At the r²SCAN level, RhOF [Pmn21, #31] shows a unit cell volume of 66.78 Å³ and a number of formula units Z of 2.
At the r²SCAN level, Ti4GaPN2 [P-6m2] shows a unit cell volume of 100.4 Å³, a number of atoms in the cell of 8 and a volume per atom of 12.55 Å³.
At the MACE-MPA-0 (machine-learned potential) level, GaCd2AgSe2S2 [Fmm2, #42] shows a unit cell volume (32 atoms) of 834.8 Å³.
According to GGA-PBEsol, GaPt2Sc [P63/mmc, #194] has a unit cell volume (Z = 2) of 134.2 Å³ and a volume per atom of 16.78 Å³.
According to MS2, CuRb2Cl4 [Cmce, #64] has a unit cell volume of 801.6 Å³ and a number of formula units Z of 4.
According to r²SCAN, Gd3Li4Si4 [Immm, #71] has a unit cell volume (Z = 2) of 412.3 Å³.
According to r²SCAN+rVV10, BaPbC2O6 [R3m, #160] has a unit cell volume (hexagonal axes, 30 atoms) of 408.0 Å³.
At the GGA-PBEsol level, cubic Na2S shows a unit cell volume of 274.8 Å³ and a number of atoms in the cell of 12.